First-principles data

Calculations on Y$_2$HfRh$_3$ in P$\bar{3}$m1, #164 with r²SCAN yield an imaginary part of the interband dielectric function at 3 eV of 8.9 and an imaginary part of the interband dielectric function at 5 eV of 9.7.